DFT results

r2SCAN+rVV10 with HSE06 band edges gives Fm-3m Au(110) on Ia-3 AgSbF6(110) (remark: this method failed a lab check: a barrier's change between two metals on one substrate) a barrier height ΦBn of 2.26 eV and a barrier height ΦBp of 1.07 eV. r2SCAN with HSE06 band edges gives a film of V2H on GaAs(110) (remark: this method failed its lab check) a barrier height ΦBn of 0.26 eV and a barrier height ΦBp of 0.97 eV. r2SCAN+rVV10 with HSE06 band edges gives Pm-3m ZrIr3(110) on F-43m BP(110) (remark: this method failed a lab check: a barrier's change between two metals on one substrate) a barrier height ΦBn of 1.33 eV and a barrier height ΦBp of 0.623 eV. r2SCAN+rVV10 with HSE06 band edges predicts that ZrTe5(021) on a Ge2ON2(100) substrate (remark: this method failed a lab check: a barrier's change between two metals on one substrate) has a barrier height ΦBn of 1.76 eV and a barrier height ΦBp of 2.69 eV. r2SCAN with HSE06 band edges gives OsO2 on 6H-SiC(0001) (remark: this method failed its lab check) a barrier height ΦBn of 1.69 eV and a barrier height ΦBp of 1.22 eV. r2SCAN+rVV10 with HSE06 band edges gives the As(0001)–HfS2 monolayer interface (remark: this method failed a lab check: a barrier's change between two contacts, against spectra) a barrier height ΦBn of 0.241 eV and a barrier height ΦBp of 1.81 eV. r2SCAN with HSE06 band edges gives a film of Hf5Si3 on Ga2AsP(001) (remark: this method failed its lab check) a barrier height ΦBn of 1.08 eV and a barrier height ΦBp of 0.72 eV. r2SCAN with HSE06 band edges predicts that a film of Sr5Si3 on Si(001), with As segregated at the interface (remark: this method failed its lab check) has a barrier height ΦBn of 0.32 eV and a barrier height ΦBp of 0.80 eV. r2SCAN+rVV10 with HSE06 band edges predicts that Cu3Au(111) on a Mg4Ta2O9(0001) substrate (remark: this method failed a lab check: a barrier's change between two metals on one substrate) has a barrier height ΦBn of 3.66 eV and a barrier height ΦBp of 2.22 eV. r2SCAN+rVV10 with HSE06 band edges gives the WO3(001)–Os(0001) interface a barrier height ΦBn of 0.32 eV. r2SCAN+rVV10 with HSE06 band edges predicts that the Pt3Sn(111)–MoTe2 monolayer interface (remark: this method failed a lab check: a barrier's change between two contacts, against spectra) has a barrier height ΦBn of 0.661 eV and a barrier height ΦBp of 0.715 eV. r2SCAN+rVV10 with HSE06 band edges gives RuO2(110) on a SrO(100) substrate (remark: this method failed a lab check: a barrier's change between two metals on one substrate) a barrier height ΦBn of 3.56 eV and a barrier height ΦBp of 1.22 eV. r2SCAN with HSE06 band edges predicts that a film of Ru on GaP(110) (remark: this method failed a lab check: a barrier's change between two contacts on one III–V crystal; this method failed a lab check: a barrier's change between two nitrides or other such compounds on Si or Ge) has a barrier height ΦBn of 1.11 eV and a barrier height ΦBp of 1.12 eV. r2SCAN+rVV10 with HSE06 band edges gives the LiNbO3(11−20)–Zn(0001) interface a barrier height ΦBn of 0.58 eV. r2SCAN+rVV10 with HSE06 band edges gives Pm-3m ScPd3(100) on Fm-3m CaS(100) (remark: this method failed a lab check: a barrier's change between two metals on one substrate) a barrier height ΦBn of 0.788 eV and a barrier height ΦBp of 2.61 eV. r2SCAN+rVV10 with HSE06 band edges gives the VS2–GaTe monolayer interface (remark: this method failed a lab check: a barrier's change between two contacts, against spectra) a barrier height ΦBn of 1.605 eV and a barrier height ΦBp of 0.517 eV. DFT-r2SCAN gives NiSi2(001) contact to Si(001) with boron substituted for silicon at the interface (areal density 1.69 × 10¹⁴ cm⁻²) (remark: a nearly equal site gives another shift; an idealized interface; this method failed its lab check) an n-type SBH of 0.55 eV and a hole Schottky barrier height of 0.23 eV. r2SCAN with HSE06 band edges gives a film of Rh2P on AlAs(001) (remark: this method failed its lab check) a barrier height ΦBn of 0.89 eV and a barrier height ΦBp of 1.10 eV. r2SCAN with HSE06 band edges gives a film of La on InP(001) (remark: this method failed a lab check: a barrier's change between two contacts on one III–V crystal; this method failed a lab check: a barrier's change between two nitrides or other such compounds on Si or Ge) a barrier height ΦBn of -0.333 eV and a barrier height ΦBp of 1.67 eV. r2SCAN+rVV10 with HSE06 band edges predicts that CuTe(001) on a MgSe(100) substrate (remark: this method failed a lab check: a barrier's change between two metals on one substrate) has a barrier height ΦBn of 1.83 eV and a barrier height ΦBp of 0.705 eV. r2SCAN+rVV10 with HSE06 band edges predicts that Au(100) on a KO(010) substrate (remark: this method failed a lab check: a barrier's change between two metals on one substrate) has a barrier height ΦBn of 3.27 eV and a barrier height ΦBp of 0.967 eV. r2SCAN with HSE06 band edges predicts that a film of LaH2 on CdTe(110) (remark: this method failed its lab check) has a barrier height ΦBn of 0.05 eV and a barrier height ΦBp of 1.20 eV. r2SCAN+rVV10 with HSE06 band edges predicts that the Sr2TiO4(001)–Pb(111) interface has a barrier height ΦBn of 0.90 eV. r2SCAN+rVV10 with HSE06 band edges predicts that the BeAl2O4(100)–Pt(111) interface has a barrier height ΦBn of 5.95 eV.